Simulation summary

| formula | theory | calculated band gap E_g of the second layer [eV] |
|---|---|---|
| Si₀.₁₅₆₂₅Ge₀.₇₁₈₇₅Sn₀.₁₂₅/Ge, coherently strained to (001)-oriented Ge | HSE06 + SOC | 0.716 |